Computed values

At the PBEsol, quasi-harmonic to first order, at constant pressure, with the electrons' part, if any level, Hf5GaSn3 (P63/mcm) shows a heat capacity at constant pressure at 300 K by PBEsol of 223.2 J/(mol K).
According to PBEsol, quasi-harmonic to first order, at constant pressure, with the electrons' part, if any, TbLuW2C3 (Cm) has a heat capacity at constant pressure at 300 K by PBEsol of 138.6 J/(mol K).
At the PBEsol, quasi-harmonic to first order, at constant pressure, with the electrons' part, if any level, Cu2Si3P5 (Imm2) shows a heat capacity at constant pressure at 300 K by PBEsol of 210 J/(mol K).
According to PBEsol, quasi-harmonic to first order, at constant pressure, with the electrons' part, if any, skutterudite RhP3 has a heat capacity at constant pressure at 300 K by PBEsol of 82.8 J/(mol K).
According to PBEsol, quasi-harmonic to first order, at constant pressure, with the electrons' part, if any, Ho5Ru2Cu3 (R-3m) has a heat capacity at constant pressure at 300 K by PBEsol of 251 J/(mol K).
At the PBEsol, quasi-harmonic to first order, at constant pressure, with the electrons' part, if any level, La3Th (Pm-3m) shows a heat capacity at constant pressure at 300 K by PBEsol of 104.4 J/(mol K).
At the PBEsol, quasi-harmonic to first order, at constant pressure, with the electrons' part, if any level, Cu2HgIn3 (Pmma) shows a heat capacity at constant pressure at 300 K by PBEsol of 152.4 J/(mol K).
According to PBEsol, quasi-harmonic to first order, at constant pressure, PaRu (Cmcm) has a heat capacity at constant pressure at 300 K by PBEsol of 50.6 J/(mol K).
At the PBEsol, quasi-harmonic to first order, at constant pressure, with the electrons' part, if any level, TmIr3B2 (P6/mmm) shows a heat capacity at constant pressure at 300 K by PBEsol of 133.2 J/(mol K).
According to PBEsol, quasi-harmonic to first order, at constant pressure, with the electrons' part, if any, Os3Ge7 (Im-3m) has a heat capacity at constant pressure at 300 K by PBEsol of 242 J/(mol K).
According to PBEsol, quasi-harmonic to first order, at constant pressure, ScZr (Pmmn) has a heat capacity at constant pressure at 300 K by PBEsol of 49.8 J/(mol K).
According to PBEsol, quasi-harmonic to first order, at constant pressure, with the electrons' part, if any, ThSbTe (P4/nmm) has a heat capacity at constant pressure at 300 K by PBEsol of 75.3 J/(mol K).
At the PBEsol, quasi-harmonic to first order, at constant pressure, with the electrons' part, if any level, Zr5Sn3N (P6_3/mcm) shows a heat capacity at constant pressure at 300 K by PBEsol of 214.2 J/(mol K).
At the PBEsol, quasi-harmonic to first order, at constant pressure, with the electrons' part, if any level, C14 Laves phase Na2Ba (P63/mmc) shows a heat capacity at constant pressure at 300 K by PBEsol of 78.3 J/(mol K).
At the PBEsol, quasi-harmonic to first order, at constant pressure, with the electrons' part, if any level, Al3Ge5Si2As2 (P-4m2) shows a heat capacity at constant pressure at 300 K by PBEsol of 269 J/(mol K).
At the PBEsol, quasi-harmonic to first order, at constant pressure, with the electrons' part, if any level, Th5Bi3Sb (P6_3/mcm) shows a heat capacity at constant pressure at 300 K by PBEsol of 229.5 J/(mol K).
At the PBEsol, quasi-harmonic to first order, at constant pressure, with the electrons' part, if any level, MgSc2S4 (Fd-3m) shows a heat capacity at constant pressure at 300 K by PBEsol of 157.5 J/(mol K).
At the PBEsol, quasi-harmonic to first order, at constant pressure level, CaZn2Si2 (I4/mmm) shows a heat capacity at constant pressure at 300 K by PBEsol of 118.0 J/(mol K).
At the PBEsol, quasi-harmonic to first order, at constant pressure, with the electrons' part, if any level, Pd3Cd4Ga (I4/mcm) shows a heat capacity at constant pressure at 300 K by PBEsol of 201.6 J/(mol K).
According to PBEsol, quasi-harmonic to first order, at constant pressure, with the electrons' part, if any, YIn2 (Imma) has a heat capacity at constant pressure at 300 K by PBEsol of 75.9 J/(mol K).
At the PBEsol, quasi-harmonic to first order, at constant pressure, with the electrons' part, if any level, ZrRuSi3 (I4mm) shows a heat capacity at constant pressure at 300 K by PBEsol of 113.0 J/(mol K).
At the PBEsol, quasi-harmonic to first order, at constant pressure level, Pd3Tl2Se2 (R-3m) shows a heat capacity at constant pressure at 300 K by PBEsol of 177.8 J/(mol K).
According to PBEsol, quasi-harmonic to first order, at constant pressure, Ti2CP (P6_3/mmc) has a heat capacity at constant pressure at 300 K by PBEsol of 80.4 J/(mol K).
According to PBEsol, quasi-harmonic to first order, at constant pressure, with the electrons' part, if any, Nd3ThN4 (Pm-3m) has a heat capacity at constant pressure at 300 K by PBEsol of 180.0 J/(mol K).
At the PBEsol, quasi-harmonic to first order, at constant pressure, with the electrons' part, if any level, Ta2AuBe2 (P4/mbm) shows a heat capacity at constant pressure at 300 K by PBEsol of 104.0 J/(mol K).
According to PBEsol, quasi-harmonic to first order, at constant pressure, with the electrons' part, if any, HfW3N (P4/nmm) has a heat capacity at constant pressure at 300 K by PBEsol of 112.5 J/(mol K).
At the PBEsol, quasi-harmonic to first order, at constant pressure, with the electrons' part, if any level, Mg2Zn2Mo5N9 (R3m) shows a heat capacity at constant pressure at 300 K by PBEsol of 324 J/(mol K).
At the PBEsol, quasi-harmonic to first order, at constant pressure level, Au4Hg2Tl (R-3m) shows a heat capacity at constant pressure at 300 K by PBEsol of 184.8 J/(mol K).
According to PBEsol, quasi-harmonic to first order, at constant pressure, with the electrons' part, if any, Ho2AlGe2 (Immm) has a heat capacity at constant pressure at 300 K by PBEsol of 122.5 J/(mol K).
According to PBEsol, quasi-harmonic to first order, at constant pressure, with the electrons' part, if any, ZnGaAl2Sb4 (I-42m) has a heat capacity at constant pressure at 300 K by PBEsol of 190.4 J/(mol K).
According to PBEsol, quasi-harmonic to first order, at constant pressure, with the electrons' part, if any, TbNi2As2 (P4/nmm) has a heat capacity at constant pressure at 300 K by PBEsol of 121.5 J/(mol K).
According to PBEsol, quasi-harmonic to first order, at constant pressure, MAX-phase Ti2GeC has a heat capacity at constant pressure at 300 K by PBEsol of 81.2 J/(mol K).